Computed values

- Bi2O3 (space group R3m): DFT (LDA) cell volume (hexagonal axes) 279.3 Å³, number of formula units Z 3
- Ba2UO5 (space group C2/c): hybrid DFT (HSE06) cell volume V (32 atoms) 579.5 Å³
- Cu₃S₂Se (space group #160): DFT (LDA) cell volume (hexagonal axes) 310.1 Å³, number of formula units Z 3
- Ca₆Ge₂O (space group #225): SevenNet-l3i5 (machine-learned potential) volume of the unit cell 896.5 Å³, number of formula units Z 4
- Na3LaNd2S6 (space group C2/m): r2SCAN+rVV10 unit cell volume (Z = 2) 585.8 Å³, volume per atom 24.41 Å³
- rutile WO₂ (space group #136): DFT (PBEsol) cell volume (6 atoms) 65.55 Å³, volume per atom 10.93 Å³
- ZrVN (space group P4/nmm): DFT (r2SCAN) conventional cell volume 76.44 Å³, number of formula units Z 2
- YNiWO₆ (space group #33): r2SCAN+U cell volume (36 atoms) 405.7 Å³
- Zr₄SiGe₃Te₂Se₂ (space group #42): SG4 (remark: doubtful: it relaxed to a cell whose proportions differ from the given one's by over 8%) volume of the unit cell (48 atoms) 946.6 Å³, volume per atom 19.72 Å³
- C10H15CaNO9P2 (space group P-1): r2SCAN+rVV10 conventional cell volume 739.5 Å³, number of atoms in the cell 76
- Rb₂NaYbBr₆ (space group #225): r2SCAN+rVV10 unit cell volume 1354 Å³, number of formula units Z 4
- cubic quadruple perovskite CaMn₇O₁₂: DFT (PBE) unit cell volume 402.0 Å³, number of atoms in the cell 40
- CdPb₃Se₃Te (space group #160): DFT (LDA) cell volume V (hexagonal axes) 708.4 Å³, number of formula units Z 3
- cubic perovskite KNiF₃: SevenNet-l3i5 (machine-learned potential) volume of the conventional unit cell (5 atoms) 67.63 Å³
- Co₂MnGe (space group #225): DFT (r2SCAN) unit cell volume (16 atoms) 183.8 Å³
- NaSb₂Te₄ (space group #166): r2SCAN+rVV10 cell volume V (hexagonal axes) 664.9 Å³, number of atoms in the cell 21